Calculated properties

| Formula | Functional | Remark | Clamped-ion relative permittivity | Static dielectric constant |
|---|---|---|---|---|
| amorphous gallium indium tungsten oxide (In/(Ga+In+W) = 0.31, W/(Ga+In+W) = 0.19) | r2SCAN+rVV10 | a learned potential made the glass | 3.85 | 14.2 |
| amorphous tin indium silicon oxide (In/(Sn+In+Si) = 0.36, Si/(Sn+In+Si) = 0.24) | r2SCAN+rVV10 | a learned potential made the glass | 3.80 | 13.5 |
| amorphous lanthanum strontium oxide (Sr/(La+Sr) = 0.28) | r2SCAN+rVV10 | a learned potential made the glass | 4.00 | 21.9 |
| amorphous Si–N–O (47 at.% Si, 43 at.% N and 10 at.% O, density 2.589 g/cm³) | r2SCAN+rVV10 | a learned potential made the glass | 4.83 | 8.66 |
| amorphous SiAlBSrON (23.6 at.% Si, 6.1 at.% Al, 5.7 at.% B, 5.3 at.% Sr, 38 at.% O and 21.4 at.% N) | r2SCAN+rVV10 | a learned potential made the glass | 2.92 | 7.33 |
| amorphous hafnium aluminum lanthanum oxide (Al/(Hf+Al+La) = 0.18, La/(Hf+Al+La) = 0.15) | r2SCAN+rVV10 | a learned potential made the glass | 4.09 | 18.6 |
| amorphous HfLaSiON (29.5 at.% Hf, 6.2 at.% La, 3.1 at.% Si, 34.2 at.% O and 26.9 at.% N) | r2SCAN+rVV10 | a learned potential made the glass | 5.32 | 23.3 |
| amorphous indium germanium zinc aluminum oxide (Ge/(In+Ge+Zn+Al) = 0.22, Zn/(In+Ge+Zn+Al) = 0.13, Al/(In+Ge+Zn+Al) = 0.12) | r2SCAN+rVV10 | a learned potential made the glass | 3.86 | 12.3 |